DFT results

## trigonal MgCdSeS (P3m1), valence-band holes
HSE06+SOC results
highest power factor over relaxation time (300 K): 5.3 ×10¹⁰ W/(m K² s)
highest power factor over relaxation time (600 K): 16 ×10¹⁰ W/(m K² s)
highest power factor over relaxation time (900 K): 30 ×10¹⁰ W/(m K² s)